[r²SCAN+U] cubic K₂AgFeF₆ (Fm3̄m, no. 225): computed energy gap = 1.9 eV